{"formula": "Cs2Si2Se5", "sg": "C2/c, #15", "xc": "r2SCAN+rVV10 shifted to the HSE06 gap", "long-wavelength refractive index": 2.12, "high-frequency dielectric constant ε∞": 4.48, "real part of the complex refractive index at 589 nm": 2.21, "long-wavelength Δn": 0.018, "optical birefringence at 589 nm": 0.023, "νd": 16}
{"formula": "Sc8Fe2Al", "sg": "C2/m, #12", "xc": "r2SCAN", "scandium 3d density of states at the Fermi energy per eV per scandium atom": 0.62, "iron 3d density of states at the Fermi energy per eV per iron atom": 0.42, "aluminum 3p density of states at the Fermi energy per eV per aluminum atom": 0.17}